Formula & Symmetry & Case & Functional & Remark & E$_{vac}$ − E$_{F}$ [eV] \\
\hline
ZrVTe4 & - & neutral Te vacancy (next to 1 V and 2 Zr) in a sheet, 36-atom cell & r2SCAN & doubtful & 5.26 \\
Ta5NbMo6 & Immm & (001) surface, 13.5 Å film & LDA & - & 4.48 \\
tetragonal IrNb$_{2}$Ta & P4$_{2}$/mmc & (100) surface, terminated by a half-occupied layer of Nb, with Nb$_{2}$Ir beneath & r2SCAN & - & 4.13 \\
hexagonal InHf$_{2}$N & P6$_{3}$/mmc & (10-10) surface & r2SCAN & - & 3.71 \\